Calculated properties

At the HSE06+SOC level, GaAs0.75P0.1875Sb0.0625/Ge on Ge(110) (remark: this method failed a lab check: barrier for electrons) shows a conduction-band offset (Ge minus GaAs0.75P0.1875Sb0.0625) of -0.052 eV.
At the r2SCAN+rVV10 level, the (100) surface of SrMgPdGe2 (space group I-4m2) (4.3 Å film) shows a work function φ of 2.97 eV.
At the DFT-PBEsol level, CsRbAu2O2 (space group No. 71) (remark: doubtful) shows a direction-averaged hole mass mh (harmonic mean) of 4.748 m_0.
At the DFT-r2SCAN level, Ti4FeN2 (space group Cmcm) shows a calculated Eg of 0.00 eV.
According to DFT-r2SCAN, Gd2Zr2O7 (space group P21/c) has an E above hull of 98 meV per atom, a cohesive energy of the solid of 7.24 eV per atom and a density of 6.69 g/cc.
At the DFT-HSE06 level, SrEuPBr (space group R3m) shows a calculated Eg (direct) of 1.37 eV.
At the r2SCAN with HSE06 band edges level, Mg on Sn's site in MgSnP2 (space group I-42d) (in the growth that favours it most) (remark: further charges may be stable) shows a defect formation energy at the valence band maximum (q = -1) of 3.04 eV and a defect formation energy at the valence band maximum (q = -2) of 3.76 eV.
According to DFT-r2SCAN, Sc8PtAu2 (space group C2/m) has a Sc 3d partial density of states at the Fermi level per eV per Sc atom of 0.39, a Pt 5d partial density of states at the Fermi level per eV per Pt atom of 0.11 and an Au 5d partial density of states at the Fermi level per eV per Au atom of 0.050.